Simulation summary

compound & symmetry & system & functional & remark & result \\
\hline
Bi₂Ag₃GeTe₆ & No. 12 & - & r²SCAN+rVV10 & - & total DOS at the Fermi energy calculated with SOC 0.29 per eV per atom \\
BiBa₂TlO₆ & No. 12 & - & r2SCAN & - & hull distance 0.0 meV atom⁻¹; atomization energy per atom 4.41 eV atom⁻¹; ρ_calc 8.20 g/cm3; formation energy E_f calculated with spin–orbit coupling (SOC) -1.804 eV atom⁻¹ \\
In₄CdP₄Se & No. 160 & point defect Cd_In, 3a (0, 0, 0.59) & HSE06 & - & (0/-) CTL above the VBM 0.06 eV; (0/-) CTL below the CBM 1.19 eV \\
Sb₆S₃Se₂Te₄ & No. 8 & - & rVV10 & - & lowest optical phonon frequency at Γ (imaginary shown as negative) -34.35 1/cm \\
ZrGeTe₄ & No. 36 & evaluated at temperature T = 600 K & r²SCAN+rVV10 & - & median heat-carrier speed in the least thermally conductive direction 1.1 km s⁻¹; median relaxation time of heat-carrying phonons along the lowest-κ direction 36 ps \\
amorphous SiNO (atomic ratio Si:N:O = 40:40:20) & - & point defect As_O, site-averaged, EF at the VBM, relative to black As and molecular O₂ & r2SCAN & the same calculation in HSE06 failed its lab check in oxides; a learned potential made the glass & defect formation energy E_f in the +1 charge state 6.13 eV; defect formation energy E_f in the 0 charge state 6.88 eV; defect formation energy E_f in the -1 charge state 8.44 eV \\
In₄PbS₇ & No. 31 & - & r²SCAN+rVV10 & - & calculated lowest direct bandgap 2.45 eV; calculated band-gap energy (incl. SOC) 2.27 eV \\
GaRbTe & No. 63 & - & r²SCAN+rVV10 & - & total DOS at the Fermi energy calculated with SOC 0.05 per eV per atom \\
KNaS3 & Cmc21 & - & r²SCAN+rVV10 & - & me*[100] 0.29 m₀; conduction-band effective mass along c 0.61 m₀; me* along b 10 m₀ \\
Nb₇LaO₁₂ & No. 14 & point defect V_Nb, 4e (0.16, 0.13, 0.62) & r²SCAN with HSE06 band edges & - & free-to-bound emission linewidth at room temperature (hole capture in charge state -2) 0.31 eV \\
GaCoMn₂N & No. 12 & - & r2SCAN & - & maximum sphere-projected spin moment 2.93 Bohr magnetons \\
PuCa₂KO₆ & No. 146 & - & r²SCAN+U & - & number of 2p electrons per oxygen atom in filled states 4.8; barycentre of the filled part of the O 2p band referenced to the valence band edge Ev -1.62 eV \\
Co₂BaAsP & No. 107 & - & r2SCAN & - & average volume per atom 18.7 Å³ per atom \\
C₁₃H₁₅NOS₂ & No. 4 & - & r²SCAN+rVV10 & - & bulk-to-shear modulus ratio 2.47; longitudinal wave velocity 3.23 km s⁻¹; shear wave velocity 1.66 km s⁻¹; average speed of sound 1.86 km s⁻¹; TD 260 K; κph,min 0.81 W/mK \\
Sc₄CNO₂ & No. 139 & - & MACE-MPA-0 (machine-learned potential) & - & lowest optical phonon frequency at Γ (imaginary shown as negative) 214.2 1/cm \\
AsSI & No. 11 & using the AsSBr cell parameters & HSE06+D3 & - & lowest optical phonon frequency at Γ (imaginary shown as negative) -42.32 1/cm \\
CdI2-type HfSe₂ & - & ε_[112̄0] = -2.4%, uniaxial & r²SCAN+D3(BJ) & - & average transverse strain 0.429 % \\
Al₂Au₄Cu₃ & No. 12 & - & r2SCAN & - & Cu–Al nearest-neighbor distance 2.61 angstrom; Au–Al nearest-neighbor distance 2.64 angstrom; Cu–Au nearest-neighbor distance 2.64 angstrom \\
SnPt₂Ti₂Ge & No. 6 & - & r2SCAN & - & mh* (∥ b) 1.0 m₀; hole effective mass mh* at 9° from the (100) normal 1.3 m₀; m* of holes at 9° from the c-axis 1.6 m₀ \\
Sn₈Ba₁₃Si₆As₂₂ & No. 121 & point defect Al_Si, 8i site at (0.08, 0.08, 0.6), under the growth conditions most favorable for the defect & r²SCAN+rVV10 with HSE06 band edges & - & defect formation energy at mid-gap 0.20 eV \\
C20H22AuF6N2O6Sb & P-1 & - & r²SCAN+rVV10 & - & splitting of the top two valence bands 0.08 eV \\
HgMgNa₂F₆ & No. 146 & R3 ordering, 46% unlike pairs & rMS-RPBEl & doubtful: it includes the strain energy of another functional's geometry & E_rel (reference: R3 ordering, 100% unlike pairs) 9.862 meV atom⁻¹ \\
ScGd₃O₆ & No. 36 & - & r2SCAN & - & Bader partial charge averaged over Gd sites 2.13 e; Bader partial charge averaged over Sc sites 2.00 e; Bader partial charge averaged over O sites -1.40 e \\
Pd₅TiGe & No. 123 & - & r2SCAN & - & resistivity–mean free path product along the worst axis 33.5 ×10⁻¹⁶ Ω m² \\